Calculated properties

formula & theory & interfacial energy σ [J/m2] \\
\hline
TiCu2Al on In2AsP(001) & r²SCAN & 0.72 \\
C$_{49}$-TiSi$_2$ deposited on AlGaSb$_2$ (001) & r²SCAN & 1.09 \\
Ni$_3$Sb deposited on BP (001) & r²SCAN & 0.59 \\